DFT results

formula & space group & functional & heat capacity C$_v$ at 50 K [J/(mol K)] & heat capacity C$_v$ at 100 K [J/(mol K)] & heat capacity C$_v$ at 200 K [J/(mol K)] & heat capacity C$_v$ at 298 K [J/(mol K)] & heat capacity C$_v$ at 600 K [J/(mol K)] & heat capacity C$_v$ at 1000 K [J/(mol K)] & experiment \\
\hline
Mg$_4$ZrN$_4$ & P$\bar{1}$ & r²SCAN & 13.5 & 55.8 & 129.6 & 169.2 & 207.9 & 217.8 & - \\
Ni$_2$ScSbO$_6$ & R3 & r²SCAN+U & 16 & 64 & 145 & 188 & 231 & 242 & - \\
beta2-Na2ThF6 & - & r²SCAN & 44.1 & 106.2 & 174.6 & 198.9 & 217.8 & 222.3 & - \\
K$_2$Pd$_3$Se$_4$ & Fddd & r²SCAN+rVV10 & 91.8 & 162.9 & 205.2 & 215.1 & 222.3 & 223.2 & - \\
HfZr$_2$Ni$_4$Bi$_2$Sb$_2$ & I$\bar{4}$2m & r²SCAN & 79 & 179 & 244 & 260 & 271 & 273 & - \\
Ba$_2$SrCaSb$_2$O & Immm & r²SCAN+rVV10 & 79.1 & 130.9 & 159.6 & 167.3 & 172.9 & 173.6 & - \\
MnGe$_2$Te$_4$ & R$\bar{3}$m & r²SCAN+rVV10 & 83.3 & 137.2 & 163.1 & 169.4 & 173.6 & 174.3 & - \\
Ge$_2$TeSe & Pmc2$_1$ & r²SCAN+rVV10 & 48.8 & 80.0 & 94.0 & 97.2 & 99.2 & 99.6 & - \\
O3-NaRhO2 & R-3m & r²SCAN & 6.4 & 26.8 & 60.0 & 77.2 & 93.2 & 97.2 & - \\
AlPSe & C2/m & r²SCAN+rVV10 & 17.4 & 36.0 & 57.3 & 65.4 & 72.3 & 73.8 & - \\
Mo$_3$Se$_4$ & R$\bar{3}$ & r²SCAN & 49.0 & 109.2 & 152.6 & 163.8 & 172.2 & 173.6 & - \\
tetragonal FeS & - & r²SCAN+rVV10 & 9.6 & 23.2 & 39.0 & 44.4 & 48.4 & 49.4 & FeS (phase not stated): heat capacity = 50.5 J/(mol K) (298.15 K) \\
BaAu$_2$GeSe$_4$ & I222 & r²SCAN+rVV10 & 96.8 & 148.8 & 182.4 & 191.2 & 197.6 & 198.4 & - \\
Nd4MnOSe6 & P63mc & r²SCAN & 118 & 214 & 269 & 284 & 295 & 298 & - \\
LaNiIn4 & Cmcm & r²SCAN & 73.2 & 119.4 & 141.0 & 145.8 & 148.8 & 149.4 & - \\
Co2Si-type Sr$_2$Ge & - & r²SCAN & 39.0 & 61.8 & 71.1 & 73.2 & 74.4 & 74.7 & - \\